Rb5Bi2Sb2 (C2/m)
functional: G₀W₀@r2SCAN
lifetime of electrons at 2 eV by G0W0: 3.1 fs
inelastic mean free path of electrons at 2 eV by G0W0: 0.7 nm
inelastic mean free path of electrons at 5 eV by G0W0: 0.6 nm
lifetime of holes at 2 eV by G0W0: 1.1 fs
inelastic mean free path of holes at 2 eV by G0W0: 0.2 nm

Ti4Cd3 (I4/mmm, No. 139)
functional: G₀W₀@r2SCAN
lifetime of electrons at 2 eV by G0W0: 3.7 fs
inelastic mean free path of electrons at 2 eV by G0W0: 1.0 nm
inelastic mean free path of electrons at 5 eV by G0W0: 0.7 nm
lifetime of holes at 2 eV by G0W0: 3.7 fs
inelastic mean free path of holes at 2 eV by G0W0: 1.4 nm

HfMoN2 (Pnma, No. 62)
functional: G₀W₀@r2SCAN
lifetime of electrons at 2 eV by G0W0: 6.4 fs
inelastic mean free path of electrons at 2 eV by G0W0: 1.7 nm
inelastic mean free path of electrons at 5 eV by G0W0: 0.6 nm
lifetime of holes at 2 eV by G0W0: 8.1 fs
inelastic mean free path of holes at 2 eV by G0W0: 2.1 nm

vanadium aluminum carbide MAX phase (P63/mmc, No. 194)
functional: G₀W₀@r2SCAN
lifetime of electrons at 2 eV by G0W0: 3.6 fs
inelastic mean free path of electrons at 2 eV by G0W0: 0.8 nm
inelastic mean free path of electrons at 5 eV by G0W0: 0.5 nm
lifetime of holes at 2 eV by G0W0: 5.9 fs
inelastic mean free path of holes at 2 eV by G0W0: 1.5 nm

Ir4Si3As (Pm, No. 6), start: r²SCAN
functional: G₀W₀@r2SCAN
lifetime of electrons at 2 eV by G0W0: 14.6 fs
inelastic mean free path of electrons at 2 eV by G0W0: 5.2 nm
lifetime of holes at 2 eV by G0W0: 5.6 fs
inelastic mean free path of holes at 2 eV by G0W0: 1.5 nm
inelastic mean free path of electrons at 5 eV by G0W0: 1.9 nm

SrNiH3 (Pm-3m, No. 221)
functional: G₀W₀@r2SCAN
lifetime of electrons at 2 eV by G0W0: 15.3 fs
inelastic mean free path of electrons at 2 eV by G0W0: 7.0 nm
inelastic mean free path of electrons at 5 eV by G0W0: 1.2 nm
lifetime of holes at 2 eV by G0W0: 5.6 fs
inelastic mean free path of holes at 2 eV by G0W0: 0.5 nm

ScRh4In3 (I4/mmm, No. 139)
functional: G₀W₀@r2SCAN
lifetime of electrons at 2 eV by G0W0: 8.2 fs
inelastic mean free path of electrons at 2 eV by G0W0: 3.0 nm
inelastic mean free path of electrons at 5 eV by G0W0: 1.5 nm
lifetime of holes at 2 eV by G0W0: 8.5 fs
inelastic mean free path of holes at 2 eV by G0W0: 1.8 nm

YCo2B2C (I4/mmm, No. 139)
functional: G₀W₀@r2SCAN
lifetime of electrons at 2 eV by G0W0: 4.5 fs
inelastic mean free path of electrons at 2 eV by G0W0: 2.5 nm
inelastic mean free path of electrons at 5 eV by G0W0: 1.3 nm
lifetime of holes at 2 eV by G0W0: 2.5 fs
inelastic mean free path of holes at 2 eV by G0W0: 0.4 nm

Ge2AsSe (R-3m, No. 166)
functional: G₀W₀@r2SCAN
lifetime of electrons at 2 eV by G0W0: 16.4 fs
inelastic mean free path of electrons at 2 eV by G0W0: 19.2 nm
inelastic mean free path of electrons at 5 eV by G0W0: 2.9 nm
lifetime of holes at 2 eV by G0W0: 8.8 fs
inelastic mean free path of holes at 2 eV by G0W0: 8.7 nm

Ta4Be2C5 (P-3m1, No. 164), start: r²SCAN
functional: G₀W₀@r2SCAN
lifetime of electrons at 2 eV by G0W0: 11.2 fs
inelastic mean free path of electrons at 2 eV by G0W0: 5.7 nm
lifetime of holes at 2 eV by G0W0: 15.7 fs
inelastic mean free path of holes at 2 eV by G0W0: 7.3 nm
inelastic mean free path of electrons at 5 eV by G0W0: 1.5 nm

AuGeTe (P3m1, No. 156)
functional: G₀W₀@r2SCAN
lifetime of electrons at 2 eV by G0W0: 11.4 fs
inelastic mean free path of electrons at 2 eV by G0W0: 13.0 nm
inelastic mean free path of electrons at 5 eV by G0W0: 2.6 nm
lifetime of holes at 2 eV by G0W0: 7.1 fs
inelastic mean free path of holes at 2 eV by G0W0: 6.7 nm

BiMgSe2 (R-3m, No. 166)
functional: G₀W₀@r2SCAN
lifetime of electrons at 2 eV by G0W0: 5.1 fs
inelastic mean free path of electrons at 2 eV by G0W0: 4.3 nm
inelastic mean free path of electrons at 5 eV by G0W0: 2.7 nm
lifetime of holes at 2 eV by G0W0: 1.3 fs
inelastic mean free path of holes at 2 eV by G0W0: 0.8 nm

Zr4CuAl (I422, No. 97)
functional: G₀W₀@r2SCAN
lifetime of electrons at 2 eV by G0W0: 5.0 fs
inelastic mean free path of electrons at 2 eV by G0W0: 1.4 nm
inelastic mean free path of electrons at 5 eV by G0W0: 0.3 nm
lifetime of holes at 2 eV by G0W0: 2.2 fs
inelastic mean free path of holes at 2 eV by G0W0: 0.7 nm

TiNi6Cu (P4/mmm)
functional: G₀W₀@r2SCAN
lifetime of electrons at 2 eV by G0W0: 6.9 fs
inelastic mean free path of electrons at 2 eV by G0W0: 1.7 nm
inelastic mean free path of electrons at 5 eV by G0W0: 1.4 nm
lifetime of holes at 2 eV by G0W0: 2.4 fs
inelastic mean free path of holes at 2 eV by G0W0: 0.4 nm